First-principles data

Crystal	Symmetry	Functional	Remark	Total magnetic moment [μB per formula unit]
AlS	C2/m, No. 12	DFT (r2SCAN)	-	0.00
ZrCoGa$_2$	I4mm, No. 107	DFT (r2SCAN)	the magnetic order is undecided	0.00
clinopyroxene CaCoSi$_2$O$_6$	-	rVV10+U	other calculations of this phase find no net moment	3.0
LiScCo2Pd2Sn2	P4mm	DFT (r2SCAN)	the magnetic order is undecided	2.2
Ti$_4$Co$_3$Cu	Pmmm, No. 47	DFT-PBEsol	-	0.78
LiZnAs	P4/nmm	DFT (r2SCAN)	-	0.00
L12 ScPt3	Pm-3m	SCAN	-	0.00
Sm$_2$PdO$_4$	Cmce, No. 64	hybrid DFT (HSE06)	4f moments left out	0.00
AgGe$_2$P$_3$	Cmc2$_1$, No. 36	HSE06+D3	-	0.00
SrHgSn	P3m1, No. 156	DFT (r2SCAN)	-	0.00
Fe$_7$Ti$_4$O$_{18}$	P3, No. 143	r²SCAN+U	the magnetic order is undecided	4.00
FeCrSe$_4$	C2/m, No. 12	r²SCAN+rVV10	-	0.00